DFT (r2SCAN) run on Au2Pd4Hf (space group P1) finished: hull distance = 45 meV/atom, atomisation energy per atom = 4.75 eV per atom, density of states at the Fermi level = 0.29 per eV per atom, unenhanced Sommerfeld coefficient γ = 4.83 mJ/(mol K²), calculated density = 14.61 g/cm3, formation enthalpy with spin-orbit coupling = -0.530 eV per atom
DFT (r2SCAN) run on PtBiCa2O6 (space group P21/c) finished: hull distance = 61 meV/atom, atomisation energy per atom = 4.76 eV per atom, density of states at the Fermi level = 0.08 per eV per atom, unenhanced Sommerfeld coefficient γ = 1.8 mJ/(mol K²), calculated density = 7.39 g/cm3, formation enthalpy with spin-orbit coupling = -1.809 eV per atom
DFT (r2SCAN) run on Ba3BiB3O9 (space group R-3) finished: phonon entropy S_ph(50 K) = 45 J/(mol K), phonon entropy S_ph(100 K) = 131 J/(mol K), phonon entropy S_ph(200 K) = 272 J/(mol K), phonon entropy S_ph(298 K) = 376 J/(mol K), phonon entropy S_ph(600 K) = 598 J/(mol K), phonon entropy S_ph(1000 K) = 786 J/(mol K)
r2SCAN+U run on V3OF5 (space group C2/m) finished: phonon entropy S_ph(50 K) = 8.1 J/(mol K), phonon entropy S_ph(100 K) = 40.5 J/(mol K), phonon entropy S_ph(200 K) = 118.8 J/(mol K), phonon entropy S_ph(298 K) = 186.3 J/(mol K), phonon entropy S_ph(600 K) = 327.6 J/(mol K), phonon entropy S_ph(1000 K) = 438.3 J/(mol K)
DFT (r2SCAN) run on SnGa2SrO6 (space group R-3) finished: heat capacity C_v at 50 K = 29 J/(mol K), heat capacity C_v at 100 K = 76 J/(mol K), heat capacity C_v at 200 K = 151 J/(mol K), heat capacity C_v at 298 K = 192 J/(mol K), heat capacity C_v at 600 K = 232 J/(mol K), heat capacity C_v at 1000 K = 243 J/(mol K)
DFT (r2SCAN) run on Cu4La3Si4 (space group Immm) finished: hull distance = 0.0 meV/atom, atomisation energy per atom = 4.84 eV per atom, density of states at the Fermi level = 0.39 per eV per atom, unenhanced Sommerfeld coefficient γ = 10.2 mJ/(mol K²), calculated density = 6.09 g/cm3
PET-OMAD-S (machine-learned potential) run on δ-tungsten mononitride (WN) (space group P-6m2) finished: average linear thermal expansion coefficient at 300 K = 6.888 ppm/°C, thermodynamic Grüneisen parameter γ_th at 300 K = 2.201, isobaric heat capacity C_p at T = 300 K = 41.62 J/(mol K), S at 298.15 K = 47.10 J/(mol K)
r2SCAN+rVV10 run on Sc2Rb2Sb2S (space group I4/mmm) finished: hull distance = 0.0 meV/atom, atomisation energy per atom = 3.92 eV per atom, density of states at the Fermi level = 0.20 per eV per atom, unenhanced Sommerfeld coefficient γ = 3.29 mJ/(mol K²), calculated density = 4.03 g/cm3, formation enthalpy with spin-orbit coupling = -1.239 eV per atom
PBEsol+DMFT run on LaRu2AlInB (space group P4mm) finished: coefficient of the T-linear term in the electronic heat capacity = 5.244 mJ/(mol K²)
r2SCAN+U run on MnPdTeO6 (space group P-31c) finished: phonon entropy S_ph(50 K) = 8.1 J/(mol K), phonon entropy S_ph(100 K) = 34.2 J/(mol K), phonon entropy S_ph(200 K) = 97.2 J/(mol K), phonon entropy S_ph(298 K) = 154.8 J/(mol K), phonon entropy S_ph(600 K) = 286.2 J/(mol K), phonon entropy S_ph(1000 K) = 395.1 J/(mol K)
DFT (r2SCAN) run on Fe2NbY (space group P4/mmm) finished: hull distance = 199 meV/atom, atomisation energy per atom = 4.79 eV per atom, density of states at the Fermi level = 0.82 per eV per atom, unenhanced Sommerfeld coefficient γ = 7.76 mJ/(mol K²), calculated density = 6.79 g/cm3
DFT (r2SCAN) run on AlGa3Ni9Mn3 (space group Pm-3m) finished: hull distance = 30 meV/atom, atomisation energy per atom = 4.35 eV per atom, density of states at the Fermi level = 0.63 per eV per atom, unenhanced Sommerfeld coefficient γ = 23.7 mJ/(mol K²), calculated density = 8.19 g/cm3